Computed values

## SnO/MgAl₂S₄ bilayer
r2SCAN+rVV10 with HSE06 band edges results
CBM of SnO relative to MgAl₂S₄: 0.815 eV

## HfNCl/GeSe bilayer
r2SCAN+rVV10 with HSE06 band edges results
CBM of HfNCl relative to GeSe: -0.929 eV